compound, symmetry, method, result
Ni5(PO4)4, "P-1, triclinic", r²SCAN+U and HSE06, ε∞ 4.25; refractive index 2.06; birefringence 0.428; R (below Eg) 0.120; electronic polarizability volume 35.5 Å³ per formula unit; highest infrared-active longitudinal optical mode frequency 1253 cm⁻¹
ZnIr2S4, Fd-3m, DFT (r2SCAN), ε∞ 10.5; phonon contribution to the static permittivity 1.15; refractive index 3.24; birefringence 0.000; R (below Eg) 0.279; electronic polarizability volume 22.7 Å³ per formula unit
sodium aluminum molybdate (NaAlMo2O8), "C2/c, monoclinic", DFT (r2SCAN), ε∞ 3.14; phonon contribution to the static permittivity 4.50; refractive index 1.77; birefringence 0.031; R (below Eg) 0.077; electronic polarizability volume 16.7 Å³ per formula unit
Ba3Lu4O9, "R32, rhombohedral", r²SCAN0, ε∞ 3.62; lowest Γ-point optical vibrational wavenumber 21 cm⁻¹; frequency of the highest optical mode at the Γ point (LO–TO splitting included) 709 cm⁻¹